DFT results

Compound & Space group & Functional & E(VB) − E(VB−1) [eV] \\
\hline
Cd2Pd3O8 & R-3m & r2SCAN meta-GGA & 0.00 \\
C$_4$H$_{14}$F$_5$N$_2$Sc & Ibam & r2SCAN+rVV10 & 0.00 \\
SrS3O9 & P21 & r2SCAN meta-GGA & 0.00 \\
BaAgB$_3$S$_6$ & Cc & r2SCAN meta-GGA & 0.12 \\
KPb2ScCl8 & P2/m & r2SCAN+rVV10 & 0.14 \\
C$_{13}$H$_{11}$Br$_2$NO$_3$S$_2$ & P$\bar{1}$ & r2SCAN+rVV10 & 0.01 \\
rhombohedral Lu$_6$UO$_{12}$ & - & r2SCAN meta-GGA & 0.00 \\
Al$_2$CS & P$\bar{4}$m2 & r2SCAN meta-GGA & 0.18 \\
HPO$_3$ & P2$_1$/c & r2SCAN+rVV10 & 0.00 \\
Sr$_4$Bi$_2$O$_9$ & P2$_1$/c & r2SCAN meta-GGA & 0.00 \\
SrCu2TiS4 & I222 & r2SCAN meta-GGA & 1.51 \\
K$_2$PbCl$_4$F$_2$ & C2/m & r2SCAN+rVV10 & 0.21 \\
Cu$_4$I$_2$BrCl & I$\bar{4}$2m & r2SCAN meta-GGA & 0.00 \\
Cu$_2$Cd$_3$P$_{10}$ & R3m & r2SCAN meta-GGA & 0.00 \\
Ba5Nb4O15 & P-3m1 & r2SCAN meta-GGA & 0.00 \\
KTlCdSe$_2$ & C2/m & r2SCAN+rVV10 & 0.55 \\
KNdSiSe4 & P21 & r2SCAN+rVV10 & 0.05 \\
Ca2ZnO3 & Immm & r2SCAN meta-GGA & 0.03 \\
Ga$_2$PoSe$_2$ & I4$_1$md & r2SCAN+rVV10 & 0.00 \\
C8H18N2NiS2 & Pc & r2SCAN+rVV10 & 0.00 \\
Mg$_2$GaPN$_4$ & Pmn2$_1$ & r2SCAN meta-GGA & 0.40 \\
HgGaCl$_3$ & P2$_1$ & r2SCAN+rVV10 & 0.08 \\
RbGaHfBr$_6$ & P$\bar{3}$1c & r2SCAN+rVV10 & 0.00 \\
CsCu5Se3 & Pmma & r2SCAN meta-GGA & 0.06 \\